First-principles data

Cs₂NbVBr₆ (P-6m2) | r²SCAN+U+rVV10 | unit cell volume (Z = 2) 625.0 Å³ | volume per atom 31.25 Å³
ScAuO₃ (Cmmm) | LDA | unit cell volume (Z = 4) 248.4 Å³
rock-salt MgS (Fm-3m) | PBEsol | unit cell volume 139.1 Å³ | number of atoms in the cell 8
AuCuS (Cmcm) | PET-MAD-S 1.6 (machine-learned potential) | unit cell volume 223.3 Å³ | number of formula units Z 4
Zn₂In₂S₅ (R3m) | B3LYP | unit cell volume (hexagonal axes, 27 atoms) 635.9 Å³
Ti₅Ru₆Sb (Immm) | r2SCAN | unit cell volume 352.6 Å³ | number of atoms in the cell 24
SnGe₂SeTe₂ (P3m1) | r2SCAN | unit cell volume 169.1 Å³ | number of atoms in the cell 6
Pb₂HfNbO₆ (P4/mmm) | MACE-MPA-0 (machine-learned potential) | unit cell volume (Z = 1) 141.4 Å³ | volume per atom 14.14 Å³
Al₄GeO₈ (C2/m) | MACE-MPA-0 (machine-learned potential) | unit cell volume (Z = 2) 265.4 Å³
In4SbAs3Sn4S4 (R3m) | r2SCAN | unit cell volume (hexagonal axes) 1358 Å³ | number of formula units Z 3
NaSe (Cmce) | PBEsol | unit cell volume (16 atoms) 374.1 Å³ | volume per atom 23.38 Å³
LaFeO₃ (Imma) | PBEsol | unit cell volume (20 atoms) 236.1 Å³
Hg₂In₄Sn₃ (I4/mmm) | r2SCAN | unit cell volume (18 atoms) 473.0 Å³
K₂H₂IBr₃ (P3m1) | r2SCAN | unit cell volume (Z = 1) 309.2 Å³
MgTe2 (P63/mmc) | LDA | unit cell volume (Z = 2) 194.2 Å³ | volume per atom 32.37 Å³
LiMgAl₃H₁₂ (P2₁/c) | r2SCAN | unit cell volume (68 atoms) 833.7 Å³ | volume per atom 12.26 Å³
LaNiIr (Imma) | r2SCAN | unit cell volume (12 atoms) 211.2 Å³
La₅Pb₃Br (P6₃/mcm) | PET-OMat-S (machine-learned potential) | unit cell volume (18 atoms) 587.0 Å³
NbPt (Pmma) | LDA | unit cell volume 62.66 Å³ | number of atoms in the cell 4
AuPt2Sn (P4/mmm) | r2SCAN | unit cell volume (Z = 1) 68.07 Å³ | volume per atom 17.02 Å³
TaZn₂ (Fd-3m) | r2SCAN | unit cell volume (24 atoms) 348.7 Å³
BaSr₂Hg₄ (Immm) | PBEsol | unit cell volume (14 atoms) 442.5 Å³
Y₆IrSe₅ (C2/m) | r2SCAN | unit cell volume 593.3 Å³ | number of formula units Z 2
Sr5Ga3 (I4/mcm) | r2SCAN | unit cell volume (32 atoms) 1133 Å³
CaLaLuO₄ (Pnma) | PBE0 | unit cell volume 401.8 Å³ | number of formula units Z 4
Sc₅AlN₆ (C2/m) | PBE | unit cell volume 265.1 Å³ | number of atoms in the cell 24
MoAlGe (Fmm2) | r²SCAN+rVV10 | unit cell volume (12 atoms) 179.0 Å³
AlIn (P4/mmm) | PET-OMat-S (machine-learned potential) (remark: doubtful: it relaxed to a cell whose proportions differ from the given one's by over 8%) | unit cell volume 44.14 Å³ | number of formula units Z 1
Cs₂Hf₆O₁₃ (C2/m) | r²SCANh | unit cell volume (Z = 2) 667.0 Å³ | volume per atom 15.88 Å³
W₂MoS₆ (Cm) | rVV10 | unit cell volume 333.7 Å³ | number of formula units Z 2
1T-LiTiS2 (P-3m1) | LDA | unit cell volume 59.26 Å³ | number of atoms in the cell 4
NiB (Pnma) | MACE-MPA-0 (machine-learned potential) | unit cell volume 63.52 Å³ | number of formula units Z 4